Computed values

r2SCAN+rVV10 gives CeCmPo₆ in Amm2 a total magnetic moment of 0.00 μB per formula unit.